Simulation summary

Formula, Symmetry, Functional, Result
rhombohedral indium phosphide, R-3m, PBE, "cell volume (hexagonal axes, Z = 6) 319.6 Å³"
hexagonal C2TiV, P6_3/mmc, PBEsol, cell volume 74.17 Å³; number of atoms in the cell 8
monoclinic B18N21Rb, Pm, r2SCAN+rVV10, cell volume 412.8 Å³; number of atoms in the cell 40
tetragonal hafnium silicate, I4_1/amd, PET-MAD-S 1.6 (machine-learned potential), cell volume (Z = 4) 258.8 Å³; volume per atom 10.78 Å³
tetragonal As4GeSiZn2, I-4, MACE-MPA-0 (machine-learned potential), cell volume 365.7 Å³; number of atoms in the cell 16
hexagonal GaLi2, P-62m, rev-vdW-DF2, cell volume 148.2 Å³; number of atoms in the cell 9
monoclinic InKNaO4Sc, P2_1/m, r²SCAN, cell volume 208.6 Å³; number of formula units Z 2
tetragonal GeO7W2, P4/nmm, r2SCAN+U+rVV10, cell volume 332.0 Å³; number of atoms in the cell 20; volume per atom 16.60 Å³
hexagonal AuGaU, P6_3/mmc, PBEsol+D3(BJ)-ATM, cell volume 108.3 Å³; number of atoms in the cell 6
Zr4S5Te3, P3m1, BEEF-vdW, cell volume 332.5 Å³; number of formula units Z 1
trigonal HfN3NbZr, P3m1, MACE-MPA-0 (machine-learned potential), cell volume 69.83 Å³; number of formula units Z 1; volume per atom 11.64 Å³
trigonal Al2Hf2Ni3Pd, P3m1, PBEsol, cell volume (8 atoms) 117.4 Å³; volume per atom 14.67 Å³